{"formula": "LaRhGe", "sg": "P-6m2", "xc": "r²SCAN", "cell volume [Å³]": 67.40, "number of atoms in the cell": 3}
{"formula": "CsRbH2I4", "sg": "I422", "xc": "LDA", "unit cell volume [Å³]": 571.1, "number of formula units Z": 2}
{"formula": "Ca₂In₂I₃Cl₃", "sg": "Cm", "xc": "r²SCAN", "unit cell volume [Å³]": 694.7, "number of formula units Z": 2}
{"formula": "CsSc₄B₆O₂", "sg": "R3̄m", "xc": "r2SCAN+rVV10", "volume of the conventional unit cell (hexagonal axes, 39 atoms) [Å³]": 459.0, "volume per atom [Å³]": 11.77}
{"formula": "half-Heusler MnIrSn", "xc": "HSEsol", "unit-cell volume [Å³]": 228.7, "number of atoms in the cell": 12}
{"formula": "SrIr₂As₂", "sg": "I4/mmm", "xc": "r²SCAN", "cell volume (Z = 2) [Å³]": 202.0}
{"formula": "BaSb₂As₂O₁₁", "sg": "R3̄m", "xc": "MS0", "unit cell volume (hexagonal axes, 48 atoms) [Å³]": 755.1}
{"formula": "TaFePtPd", "sg": "I-4m2", "xc": "r²SCAN", "conventional cell volume (Z = 2) [Å³]": 118.3, "volume per atom [Å³]": 14.79}
{"formula": "CdZnS2", "sg": "P-4m2", "xc": "PBE", "cell volume [Å³]": 91.79, "number of atoms in the cell": 4}
{"formula": "perovskite potassium copper fluoride", "sg": "I4/mcm", "xc": "revTPSS", "cell volume V (Z = 4) [Å³]": 271.2}
{"formula": "RbCeMnSe₃", "sg": "Cmcm", "xc": "r2SCAN+rVV10", "unit cell volume [Å³]": 731.5, "number of formula units Z": 4}
{"formula": "W₂Ni₃Si Laves phase", "xc": "r²SCAN", "unit cell volume [Å³]": 144.2, "number of atoms in the cell": 12, "volume per atom [Å³]": 12.02}
{"formula": "Ca8PdAu5", "sg": "I-4", "xc": "r²SCAN", "unit-cell volume [Å³]": 734.2, "number of atoms in the cell": 28}
{"formula": "Cs₂CaH₄", "sg": "I4/mmm", "xc": "PBEsol", "unit cell volume (Z = 2) [Å³]": 312.1, "volume per atom [Å³]": 22.29}
{"formula": "Co2Ir", "sg": "I4/mmm", "xc": "PW91", "unit-cell volume [Å³]": 73.33, "number of formula units Z": 2}
{"formula": "ScCuIn2", "sg": "I4/mmm", "xc": "r²SCAN", "cell volume V [Å³]": 310.2, "number of atoms in the cell": 16, "volume per atom [Å³]": 19.39}